compound & space group & functional & volume-normalized absorption cross section of a small nanosphere in water (400–700 nm) [μm²/μm³] & volume-normalized absorption cross section of a small nanosphere in water (700–1350 nm) [μm²/μm³] \\
\hline
orthorhombic Bi2 Rh1 & Pnnm & r2SCAN+rVV10 & 8.4 & 4.4 \\